DFT results

Q: What does r2SCAN+U give for schafarzikite-type NiSb$_2$O$_4$ (at 300 K)?
A: The lattice contribution to the thermal conductivity is 3.0 W/m-K, the monoisotopic lattice thermal conductivity is 3.1 W/m-K, the κ$_L$ at 100 nm grain size is 2.4 W/m-K, the lattice thermal diffusivity is 1.4 mm²/s, the isochoric volumetric heat capacity is 2.18 MJ/(m³ K) and the anharmonic linewidth/frequency (heat-capacity-weighted, %) is 2.0.

Q: What does r2SCAN+U give for BiMnInO$_6$ [P$\bar{3}$1c] (at 300 K)?
A: The lattice contribution to the thermal conductivity is 10 W/m-K, the monoisotopic lattice thermal conductivity is 10 W/m-K, the κ$_L$ at 100 nm grain size is 5.6 W/m-K, the lattice thermal diffusivity is 3.9 mm²/s, the isochoric volumetric heat capacity is 2.64 MJ/(m³ K) and the anharmonic linewidth/frequency (heat-capacity-weighted, %) is 1.1.

Task: estimate the r2SCAN+U result for Ni$_2$GaSbO$_6$ [R3] (at 600 K).
Answer: lattice thermal conductivity along the a axis 6.1 W/m-K, b-axis lattice thermal conductivity 6.1 W/m-K and lattice thermal conductivity along the c axis 6.4 W/m-K

Q: What does r2SCAN+rVV10 give for CuS$_2$F [C222$_1$] (at 300 K) (remark: metallic, and in good metals electrons carry most of the heat; the lattice part leaves out scattering by electrons, so may be too high)?
A: The lattice contribution to the thermal conductivity is 1.5 W/m-K, the monoisotopic lattice thermal conductivity is 1.5 W/m-K, the κ$_L$ at 100 nm grain size is 1.2 W/m-K, the lattice thermal diffusivity is 0.65 mm²/s, the isochoric volumetric heat capacity is 2.31 MJ/(m³ K) and the anharmonic linewidth/frequency (heat-capacity-weighted, %) is 5.2.

Task: estimate the r2SCAN result for Cr$_2$NiB$_2$ [Immm] (at 300 K).
Answer: lattice contribution to the thermal conductivity 31 W/m-K, monoisotopic lattice thermal conductivity 33 W/m-K, κ$_L$ at 100 nm grain size 18 W/m-K, lattice thermal diffusivity 9.0 mm²/s, isochoric volumetric heat capacity 3.42 MJ/(m³ K) and anharmonic linewidth/frequency (heat-capacity-weighted, %) 0.60

Task: estimate the r2SCAN result for Bi(SeO$_3$)Cl [Pnma] (at 300 K).
Answer: lattice contribution to the thermal conductivity 1.0 W/m-K, monoisotopic lattice thermal conductivity 1.0 W/m-K, κ$_L$ at 100 nm grain size 0.93 W/m-K, lattice thermal diffusivity 0.56 mm²/s, isochoric volumetric heat capacity 1.84 MJ/(m³ K) and anharmonic linewidth/frequency (heat-capacity-weighted, %) 6.2

Task: estimate the r2SCAN result for ZnAl$_4$As$_4$Se [R3m] (at 600 K).
Answer: lattice thermal conductivity along the a axis 12 W/m-K, b-axis lattice thermal conductivity 12 W/m-K and lattice thermal conductivity along the c axis 6.8 W/m-K

Task: estimate the r2SCAN result for Ga-1212 (Sr$_2$YCu$_2$GaO$_7$) (at 300 K).
Answer: lattice thermal conductivity along the a axis 2.0 W/m-K, b-axis lattice thermal conductivity 3.2 W/m-K and lattice thermal conductivity along the c axis 3.8 W/m-K

Task: estimate the r2SCAN result for SnIrS [P2$_1$/c] (at 600 K).
Answer: lattice contribution to the thermal conductivity 4.8 W/m-K, monoisotopic lattice thermal conductivity 4.9 W/m-K, κ$_L$ at 100 nm grain size 3.1 W/m-K, lattice thermal diffusivity 2.3 mm²/s, isochoric volumetric heat capacity 2.13 MJ/(m³ K) and anharmonic linewidth/frequency (heat-capacity-weighted, %) 1.3

Q: What does r2SCAN give for LiVO$_2$(TeO$_3$) [P2$_1$2$_1$2$_1$] (at 300 K)?
A: The lattice contribution to the thermal conductivity is 1.4 W/m-K, the monoisotopic lattice thermal conductivity is 1.4 W/m-K, the κ$_L$ at 100 nm grain size is 1.3 W/m-K, the lattice thermal diffusivity is 0.59 mm²/s, the isochoric volumetric heat capacity is 2.41 MJ/(m³ K) and the anharmonic linewidth/frequency (heat-capacity-weighted, %) is 4.8.

Task: estimate the r2SCAN result for Ca$_3$BN$_3$ [P4/mmm] (at 300 K).
Answer: lattice thermal conductivity along the a axis 13 W/m-K, b-axis lattice thermal conductivity 13 W/m-K and lattice thermal conductivity along the c axis 5.3 W/m-K

Q: What does r2SCAN+rVV10 give for In5As3S3 [Pmm2] (at 300 K)?
A: The lattice thermal conductivity along the a axis is 6.5 W/m-K, the b-axis lattice thermal conductivity is 2.5 W/m-K and the lattice thermal conductivity along the c axis is 3.6 W/m-K.